First-principles data

- HfMoSi (Pnma): DFT (r2SCAN) ρλ product along the least favorable axis 24.5 ×10⁻¹⁶ Ω m²
- YAuGa (P-6m2): DFT (r2SCAN) ρλ product along the least favorable axis 26.9 ×10⁻¹⁶ Ω m²
- FePd<sub>9</sub>Al<sub>2</sub> (P4/mmm): DFT (r2SCAN) ρλ product along the least favorable axis 32.4 ×10⁻¹⁶ Ω m²
- Sr<sub>2</sub>PdBi<sub>2</sub> (C2/m): r2SCAN+rVV10 ρλ product along the least favorable axis 51.7 ×10⁻¹⁶ Ω m²
- Sc6Ge2Te3S (C2/m): DFT (r2SCAN) ρλ product along the least favorable axis 46.0 ×10⁻¹⁶ Ω m²
- MoMnFe (R-3m): DFT (r2SCAN) ρλ product along the least favorable axis 25.9 ×10⁻¹⁶ Ω m², charge-current spin polarization P<sub>j</sub> 3 %
- Sc<sub>12</sub>Cu<sub>5</sub>Bi (Immm): DFT (r2SCAN) ρλ product along the least favorable axis 60.6 ×10⁻¹⁶ Ω m², charge-current spin polarization P<sub>j</sub> 11 %
- VNi<sub>14</sub>Ga (P4/mmm): DFT (r2SCAN) ρλ product along the least favorable axis 16.3 ×10⁻¹⁶ Ω m², charge-current spin polarization P<sub>j</sub> 45 %
- Ti<sub>6</sub>ZnC (R-3): DFT (r2SCAN) ρλ product along the least favorable axis 20.6 ×10⁻¹⁶ Ω m², charge-current spin polarization P<sub>j</sub> 13 %
- VMn<sub>2</sub>As<sub>4</sub> (C2/m): DFT (r2SCAN) ρλ product along the least favorable axis 97.5 ×10⁻¹⁶ Ω m²
- Y<sub>4</sub>PdSeS<sub>2</sub> (P2/m): DFT (r2SCAN) ρλ product along the least favorable axis 27.0 ×10⁻¹⁶ Ω m²
- Sr<sub>3</sub>Ta<sub>5</sub>O<sub>15</sub> (P4/mbm): DFT (r2SCAN) ρλ product along the least favorable axis 134 ×10⁻¹⁶ Ω m²
- Fe<sub>4</sub>Co<sub>2</sub>GeSi (P-4m2): DFT (r2SCAN) ρλ product along the least favorable axis 9.45 ×10⁻¹⁶ Ω m², charge-current spin polarization P<sub>j</sub> 81 %
- AgAu<sub>5</sub> (Cmmm): DFT (r2SCAN) ρλ product along the least favorable axis 9.93 ×10⁻¹⁶ Ω m²
- Hf<sub>6</sub>Co<sub>5</sub>Ni (Immm): DFT (r2SCAN) ρλ product along the least favorable axis 20.2 ×10⁻¹⁶ Ω m², charge-current spin polarization P<sub>j</sub> 54 %
- TaNiRh<sub>2</sub> (P4/mmm): DFT (r2SCAN) ρλ product along the least favorable axis 19.9 ×10⁻¹⁶ Ω m², charge-current spin polarization P<sub>j</sub> -26 %
- ordered VSe<sub>1.5</sub>S<sub>0.5</sub> (Pm): r2SCAN+rVV10 ρλ product along the least favorable axis 87.5 ×10⁻¹⁶ Ω m², charge-current spin polarization P<sub>j</sub> -14 %
- FrReBr<sub>6</sub> (C2/c): r2SCAN+rVV10 ρλ product along the least favorable axis 298 ×10⁻¹⁶ Ω m², charge-current spin polarization P<sub>j</sub> 100 %
- LaIrCuGe<sub>2</sub> (I-4m2): DFT (r2SCAN) ρλ product along the least favorable axis 19.0 ×10⁻¹⁶ Ω m²
- Y<sub>2</sub>Pd<sub>3</sub> (Cmce): DFT (r2SCAN) ρλ product along the least favorable axis 25.4 ×10⁻¹⁶ Ω m²
- Li<sub>8</sub>Pb<sub>3</sub> (R-3m): DFT (r2SCAN) ρλ product along the least favorable axis 49.9 ×10⁻¹⁶ Ω m²
- PdAu<sub>2</sub> (C2/m): DFT (r2SCAN) ρλ product along the least favorable axis 12.7 ×10⁻¹⁶ Ω m²
- Sc<sub>6</sub>NiRu (I4/mmm): DFT (r2SCAN) ρλ product along the least favorable axis 29.9 ×10⁻¹⁶ Ω m², charge-current spin polarization P<sub>j</sub> 72 %
- Y<sub>6</sub>Mg<sub>5</sub>Ag (Cmmm): DFT (r2SCAN) ρλ product along the least favorable axis 22.2 ×10⁻¹⁶ Ω m²
- C49 ZrSi<sub>2</sub>: DFT (r2SCAN) ρλ product along the least favorable axis 39.7 ×10⁻¹⁶ Ω m²
- Ba<sub>3</sub>Sr<sub>7</sub>Ca<sub>2</sub> (Cmmm): DFT (r2SCAN) ρλ product along the least favorable axis 351 ×10⁻¹⁶ Ω m², charge-current spin polarization P<sub>j</sub> 9 %
- PtCu<sub>2</sub>Zn<sub>6</sub> (P-3m1): DFT (r2SCAN) ρλ product along the least favorable axis 13.3 ×10⁻¹⁶ Ω m²
- Sr<sub>2</sub>ZnAl (Amm2): DFT (r2SCAN) ρλ product along the least favorable axis 48.0 ×10⁻¹⁶ Ω m²
- Cr<sub>2</sub>(PO<sub>4</sub>)<sub>3</sub> (R-3): r2SCAN+U ρλ product along the least favorable axis 136 ×10⁻¹⁶ Ω m², charge-current spin polarization P<sub>j</sub> 100 %
- Y3Te2 (R-3m): r2SCAN+rVV10 ρλ product along the least favorable axis 51.0 ×10⁻¹⁶ Ω m²
- CuTe2 (P-3m1): r2SCAN+rVV10 ρλ product along the least favorable axis 10.4 ×10⁻¹⁶ Ω m²
- LaPdAlN (P4/nmm): DFT (r2SCAN) ρλ product along the least favorable axis 17.1 ×10⁻¹⁶ Ω m²